DFT results

MnBi$_6$Se$_{10}$ (space group R-3m) by r2SCAN+rVV10 → conduction-band density-of-states effective mass 0.22 m0, effective DOS N$_c$ (T = 300 K) 2.6e+18 cm⁻³, energy offset of the next same-spin conduction band 0.08 eV, separation between E$_c$↑ and E$_c$↓ 0.01 eV, hole effective mass 0.85 m0, m$_{dh}$* 0.74 m0
CaCrO4 (space group I41/amd), N on O's site by r2SCAN with HSE06 band edges → E(0/1−) - E$_{VBM}$ 2.57 eV, E$_{CBM}$ - E(0/1−) 1.13 eV
SnNa$_8$P$_4$ (space group Fd-3m), at 300 K by r2SCAN → 3rd-order/2nd-order force ratio in percent for thermal displacements with classical statistics 24, percent 4-phonon contribution to τ⁻¹ of heat-carrying phonons 10, percentage of κ$_{lat}$ carried by phonon coherences 26
Pb2ZrO2Se2 (space group I4/mmm), +3% uniaxial strain along [110], other dimensions held by PBEsol → hole effective mass (harmonic mean over directions) 0.273 m0, elastic strain energy 12.25 meV per atom, applied uniaxial stress (σ > 0 for tension) 6.310 GPa
BClBrI (space group P2$_1$/m), at 3 GPa by PET-OMat-S+D3(BJ) (machine-learned potential) → lowest zone-centre optic mode frequency (negative when imaginary) 44.49 cm^-1
R-3m KTbS2(0001) on P-3m1 La2O3(0001) by r2SCAN+rVV10 → work of separation W$_{sep}$ 0.304 J/m^2, shortest interatomic distance across the interface 2.91 Å, potential step due to the interface dipole -1.04 eV
YCN$_2$F (space group P2$_1$/m) by r2SCAN shifted to the HSE06 gap → RI at 589 nm (22° from the c axis) 1.75, b-axis refractive index at 589 nm 1.81, n (λ = 589 nm, E at 15° to a) 2.40
UB$_4$H$_{16}$ (space group Cmcm) by r2SCAN+rVV10 → number of electrons in occupied 6d states per U atom 2.2, DOS-weighted average of E − E$_{VBM}$ over occupied U 6d states -5.15 eV, number of electrons in occupied 5f states per U atom 2.9, DOS-weighted average of E − E$_{VBM}$ over occupied U 5f states -0.85 eV, number of electrons in occupied 2p states per B atom 2.5, DOS-weighted average of E − E$_{VBM}$ over occupied B 2p states -3.35 eV
PtSn$_3$S$_7$Te (space group R3m) by MACE-MPA-0 (machine-learned potential) → compression modulus 38 GPa
BiCa$_2$Cs$_2$As (space group P4mm) by HSE06 → calculated min. direct gap 1.87 eV, calculated band-gap energy (incl. SOC) 1.37 eV, calculated SOC-corrected minimum direct gap 1.40 eV
ordered AgIn$_{0.5}$Al$_{0.5}$TeSe (space group P1) by LDA → average electron effective mass 0.06 m0
ThCeRb$_2$S$_4$ (space group P2/m) by r2SCAN+rVV10 → calculated band gap 0.00 eV
α-quartz SiO$_2$, (Zr$_{\mathrm{Si}}$ + S$_{\mathrm{O}}$) complex by HSE06 (remark: some electrons of S_O–Zr_Si(-2) may be the host's own) → defect magnetic moment μ in the q = -2 state 0 μ_B
Sr2Pd2In3 (space group C2/m) by r2SCAN → atomic volume 25.2 Å^3/atom
BiCo$_2$AsS$_2$ (space group P2$_1$) by PBEsol (remark: without LO-TO splitting) → highest phonon wavenumber at q = 0 (without LO–TO splitting) 382 cm^-1
AgLa$_3$SiSe$_7$ (space group P6$_3$), Sr$_{\mathrm{Ag}}$ defect, in the growth that favours it most by r2SCAN with HSE06 band edges → E$_f$(q = +1, E$_F$ = E$_{VBM}$) 0.49 eV, E$_f$(q = 0, E$_F$ = E$_{VBM}$) 2.80 eV
(100) alpha-P$_3$N$_5$ surface (space group C2/c), terminated by N over PN, from the bulk band edges by r2SCAN → surface IP 6.71 eV
Zn$_5$Mg$_2$Te$_7$ (space group R3m) by PBEsol → hole effective mass (harmonic mean over directions) 0.269 m0, arithmetic mean of the Voigt and Reuss shear moduli 18.36 GPa, modulus of elasticity (Hill average) 48.50 GPa, C11 72.38 GPa, C12 33.39 GPa
orthorhombic PdTi martensite by AM05 → Ti spin magnetic moment m$_s$ 0.00 μ_B
FeAsO (space group P21/c) by r2SCAN (remark: has imaginary modes; without LO-TO splitting) → highest phonon wavenumber at q = 0 (without LO–TO splitting) 464 cm^-1
Ba2SrOs3Ir3B6 (space group Cmme) by r2SCAN → compression modulus 103 GPa
ilmenite-type ZnSnO3 (space group R-3), Sb on Sn's site by DD-RSH-CAM → E(1+/0) - E$_{VBM}$ 4.62 eV, E$_{CBM}$ - E(1+/0) 0.02 eV
Bi4SiSe7 (space group P-3m1) by HSE06 + SOC → a-axis Seebeck coefficient α$_a$ (undoped, T = 300 K) -222 μV K⁻¹, a-axis Seebeck coefficient α$_a$ (undoped, T = 600 K) -165 μV K⁻¹, a-axis Seebeck coefficient α$_a$ (undoped, T = 900 K) -135 μV K⁻¹
BaSiN$_2$(010)/La$_2$Si$_2$O$_7$(011) by r2SCAN+rVV10 → work of separation W$_{sep}$ 1.02 J/m^2, shortest interatomic distance across the interface 2.65 Å, potential step due to the interface dipole -0.526 eV